DFT results

CuAl<sub>4</sub> (Immm), (001) face, 7.0 Å slab by r²SCAN → WF 4.13 eV
Ag2CaCdI6 (R-3), temperature: 300 by PET-OMAD, anharmonic (SCPH) (on a structure that the potential relaxed and DFT didn't) → lowest static phonon frequency in the supercell at 300 K (SCPH, machine-learned potential) 15 cm-1, static frequency of the softest cell-doubling mode at 300 K (SCPH, machine-learned potential) 20 cm-1, static frequency of the lowest Γ-point optical phonon, if polar, at 300 K from SCPH with a machine-learned potential 30 cm-1, anharmonicity metric σ<sub>A</sub> (MLFF-based SCPH, T = 300 K) 0.46, F<sub>vib</sub>(300 K, SCPH, MLIP) -87.5 meV/atom, dynamical stabilization temperature (SCPH, machine-learned potential) 0.0 K
rhombohedral RbGeI<sub>3</sub> (R3m) by r²SCAN+rVV10 → net spin moment 0.00 Bohr magnetons per atom
BeGeP<sub>2</sub> (Pna2<sub>1</sub>) by HSE06 → theoretical direct band gap 1.78 eV
Ba<sub>2</sub>CuSbF<sub>2</sub> (R3m) by r²SCAN+rVV10 → theoretical Kane energy E<sub>P</sub> of the lowest direct interband transition 0.45 eV
Ti<sub>3</sub>PdC<sub>2</sub> (P6<sub>3</sub>/mmc) by r²SCAN → ρ<sub>calc</sub> 6.24 g/cm³, energy above the lowest-energy combination of other phases 25 meV/atom, cohesive energy 6.42 eV/atom, density of states at the Fermi level 0.76 per eV per atom
Ba<sub>2</sub>TiO<sub>4</sub> (P2<sub>1</sub>/c), temperature: 300 by Boltzmann equation in PET-MAD, on a structure that the potential relaxed and DFT didn't → orientationally averaged κ<sub>ph</sub> at T = 300 K from the BTE with MLIP force constants 1.20 W/(m K), BTE-calculated κ<sub>latt</sub> in the direction of easiest heat flow at 300 K (ML interatomic potential) 1.43 W/(m K), MLIP-BTE phonon thermal conductivity at 300 K, minimised over all directions 1.05 W/(m K), lattice thermal conductivity anisotropy ratio κ<sub>max</sub>/κ<sub>min</sub> at 300 K (BTE, machine-learned potential) 1.36, orientation-averaged phonon thermal conductivity at 300 K excluding phonon-isotope scattering (BTE with MLIP force constants) 1.20 W/(m K), average phonon broadening relative to mode frequency at 300 K from the BTE with a machine-learning force field 4.8 %
vacancy-ordered double perovskite Cs<sub>2</sub>SnCl<sub>6</sub> (Fm-3m) by rVV10 → m<sub>e</sub>* 0.48 m0
cubic ZnS, under an applied pressure of 5 GPa by PET-OMAD-S (machine-learned potential) → bulk modulus B 98 GPa [experiment: ZnS (sphalerite, F-43m) at ambient pressure: bulk modulus = 76.5 GPa]
Li3CrV2O6 (C2/m) by r²SCAN+U → maximum local magnetic moment 2.41 μB, saturation magnetic polarisation J<sub>s</sub> 0.00 T, lowest energy among non-FM spin configurations, referenced to FM -56 meV per magnetic atom
KBa2Bi3O9 (P-3m1) by HSE06 → net spin moment 0.00 Bohr magnetons per atom
SbPO<sub>4</sub> (Cm) by HSE06 → ion-clamped dielectric constant 3.15, lowest zone-center optical phonon frequency 105 cm-1, top of the phonon spectrum at Γ with the LO–TO correction applied 1213 cm-1